crystal	symmetry	theory	remark	net moment [μB/formula unit]
In4B	R-3m	r2SCAN	-	0.00
Sc$_{2}$Co$_{12}$Si$_{7}$	P$\bar{6}$	r2SCAN	-	0.00
CaMn$_{5}$S$_{6}$	C2/m	LDA	not the ground state	23.34
Li$_{4}$CuCoO$_{4}$	P2/m	r2SCAN+rVV10	another spin order may be lower	3.26